crystal & symmetry & functional & remark & magnetic moment per formula unit [μB] \\
\hline
α-Cs3Sb2Cl9 & P321 & DFT-PBE & - & 0.00 \\
Co$_7$Ga$_3$La$_{10}$ & Pmc2$_1$, No. 26 & DFT-r2SCAN & - & 0.00 \\
AlO$_6$RuSr$_2$ & Fm$\bar{3}$m, No. 225 & HSE12s & not the ground state & 3.00 \\
Ag$_2$Br$_8$Mn$_3$ & R$\bar{3}$m, No. 166 & r2SCAN+U+rVV10 & - & 0.00 \\
BRh$_6$Th$_2$ & Fm$\bar{3}$m, No. 225 & DFT-r2SCAN & - & 0.98 \\
Co$_5$GaNb$_3$ & P6$_3$/mcm, No. 193 & DFT-r2SCAN & - & 8.75 \\
V2FeS4 & C2/m & DFT-HSE06 & other calculations of this phase find no net moment & 3.14 \\
S$_2$SmTl & R$\bar{3}$m, No. 166 & optB86b-vdW+U+SOC & other calculations of this phase find no net moment & 4.96 \\
Li3BC2 & P-3m1 & vdW-DF-cx & - & 0.00 \\
CaSc$_2$Se$_4$ & Fd$\bar{3}$m, No. 227 & DFT-r2SCAN & - & 0.00 \\
In34WN36 & P3 & DFT-r2SCAN & - & 0.00 \\
Cs2PtP2 & Cmcm & DFT-r2SCAN & - & 0.00 \\
AlB$_5$O$_{24}$P$_6$ & P$\bar{4}$, No. 81 & r2SCAN+rVV10 & - & 0.00 \\
Ag2HgZnBr4 & I-42m & DFT-r2SCAN & - & 0.00 \\
Co$_2$Fe$_6$NiSi$_3$ & Imm2, No. 44 & DFT-PBEsol & another spin order may be lower & 14.80 \\
CoFePd$_6$ & P4/mmm, No. 123 & DFT-HSE06 & - & 7.86 \\
rooseveltite (bismuth(III) arsenate) & - & DFT-PBEsol & - & 0.00 \\
HfNi$_2$O$_5$ & P$\bar{1}$, No. 2 & r2SCAN+U & - & 0.00 \\
Co$_2$GaIr$_2$Mn$_2$Si & P$\bar{4}$m2, No. 115 & MS-B86bl & - & 9.01 \\
Fe$_3$La$_4$Sb$_8$ & P$\bar{4}$m2, No. 115 & DFT-PBE & another spin order may be lower & 3.17 \\
C10H24N2NiO6 & C2 & r2SCAN+SOC & - & 2.00 \\
CoCu$_2$Se$_4$Si & Pmn2$_1$, No. 31 & DFT-HSE06 & not the ground state & 3.00 \\
ClCrGd$_8$Te$_{13}$ & Cmc2$_1$, No. 36 & r2SCAN+rVV10 & - & 0.00 \\
As$_2$Hf$_2$TiV & P$\bar{4}$m2, No. 115 & DFT-r2SCAN & - & 0.00 \\
BaScOsO6 & P312 & DFT-r2SCAN & - & 1.00 \\
Cl$_7$Li$_3$Mn$_2$ & Cmc2$_1$, No. 36 & r2SCAN+U & - & 0.00 \\
Cu$_2$O$_4$PbZn & P$\bar{3}$m1, No. 164 & revTPSS & another spin order may be lower & 0.77 \\
Ag$_3$Br$_2$F$_6$Re & C2/m, No. 12 & DFT-r2SCAN & - & 0.00 \\
CrCl2 & Pnnm & DFT-PBEsol & in its own antiferromagnetic order & 0.00 \\
LiN$_{16}$Ti$_8$Zn$_7$ & P1, No. 1 & DFT-r2SCAN & the magnetic order is undecided & 0.50 \\
Mn4Fe4Ni & I4/mmm & DFT-r2SCAN & another spin order may be lower & 17.62 \\
AuLiS & Fddd, No. 70 & DFT-r2SCAN & - & 0.00 \\